Calculated properties

| Crystal | Space group | Method | Remark | Result |
|---|---|---|---|---|
| CrCoP$_{2}$ | Pmn2$_{1}$, #31 | r²SCAN | - | average volume of chromium atoms by Bader partitioning 9.1 Å3; average volume of cobalt atoms by Bader partitioning 10.1 Å3; average volume of phosphorus atoms by Bader partitioning 15.1 Å3 |
| Rh$_{3}$ZnGa$_{2}$ | P4/mmm, #123 | r²SCAN | - | absolute value of the nuclear quadrupole coupling constant of gallium 1.37 MHz; maximum gallium nuclear quadrupole resonance (NQR) frequency 0.686 MHz |
| PtCoO$_{2}$(11$\bar{2}$0) (delafossite structure)–Ce(111) interface | - | r2SCAN+rVV10 | this method failed its lab check | interface separation energy 4.50 J/m^2; adhesion work (no more than twice the surface energy of the metal) 2.87 J/m^2; angle of contact 0 deg |
| PbSn$_{2}$Te$_{3}$ | Immm, #71 | PBEsol | - | frequency of the lowest Γ-point optical mode (negative values denote imaginary frequencies) 27.22 cm⁻¹ |